DFT results

Sc6AlFeO2 (space group Fm-3m) / PBEsol / density of electronic states g(E) within roughly 0.4 eV on either side of the Fermi level: 0.883 states/eV per atom / spin polarization ratio near the Fermi energy: -24.56 % / GH: 72.91 GPa / Hill-averaged Young's modulus: 179.4 GPa / maximum phonon frequency at Γ (simulation cell): 492.2 1/cm / highest spin magnetic moment among all atomic sites: 2.641 μB
Ti₅VC₃ (space group #65), neutral missing titanium atom (site 3 of 4), supercell size: 36 atoms, reference: pure elements / r²SCAN / E_f: 4.89 eV
Ti₃Fe₄Zn (space group #123) / r²SCAN / Ti 3d orbital occupancy per atom: 3.0 / occupied Ti 3d band centre relative to EF: -1.91 eV / Fe 3d orbital occupancy per atom: 6.8 / occupied Fe 3d band centre relative to EF: -2.37 eV / Zn 3d orbital occupancy per atom: 9.9 / occupied Zn 3d band centre relative to EF: -7.50 eV
ordered Ta₀.₅Nb₀.₅W (space group #47) / rSCAN / calculated E_gap: 0.00 eV
MnSnGeO₅ (space group #15) / r2SCAN+U shifted to the HSE06 gap / refractive index n for 589 nm light polarised at 11° to the c axis: 1.88 / RI at 589 nm (vibration direction 35° from a): 1.89 / n (E ∥ b, λ = 589 nm): 1.92
NbICl₃ (space group #71) / r2SCAN+rVV10 / electron effective mass along c: 1.9 m₀ / electron mass parallel to the b-axis: 4.7 m₀ / electron effective mass along a: 5.0 m₀
Mg₂CdSe₂Te(100) surface (space group #36), 6.5 Å thin film / HSE06 / calculated E_gap: 3.26 eV
MnRhGe (space group #46) / r²SCAN / log-log slope of magnetic moment versus volume: 0.41 / bulk modulus: 153 GPa
Ca5Au2 (space group C2/c), (001) surface, ending in CaAu over Ca / r²SCAN / shift of the outer Au atoms toward the vacuum, relative to the slab midplane: -0.29 angstrom / shift of the outer Ca atoms toward the vacuum, relative to the slab midplane: -0.08 angstrom
TaCoPd (space group #12) / r²SCAN / DOS at EF: 0.31 per eV per atom
ordered MgS₀.₂₅Te₀.₇₅ (space group #156) / vdW-DF-cx / hole effective mass (harmonic mean over directions): 0.552 m₀
Zr2FeNiSb2 (space group I-42d) / HSE06 / calculated Eg^dir: 1.54 eV
alpha-CaF₂, lanthanum substituting for calcium complexed with yttrium substituting for calcium / HSE06 (remark: the host may rearrange around La_Ca–Y_Ca(-1); the host may rearrange around La_Ca(-2); some electrons of La_Ca(-2) may be the host's own; a lower state of La_Ca(-2) may be missing; the host may rearrange around Y_Ca(-1)) / complex binding energy for EF at the CBM (energy released on pairing): 0.45 eV
ordered Sr₀.₅Ca₀.₅PdP (space group #164) / r²SCAN / reflectance trough wavelength: 460 nm / dip reflectance: 39 %
MgSnF₆ (space group #148), p-type transport / HSE06+SOC (remark: The holes are so heavy that they may hop rather than move in bands, which the calculation assumes) / S (300 K, doping 1e+18 cm⁻³): 859 uV/K / S (300 K, doping 1e+19 cm⁻³): 661 uV/K / S (300 K, doping 1e+20 cm⁻³): 463 uV/K / S (300 K, doping 1e+21 cm⁻³): 267 uV/K
Zr₃Pt₂PdZn₃ (space group #189) / r2SCAN+SOC / formation energy from the elements: -0.83 eV/atom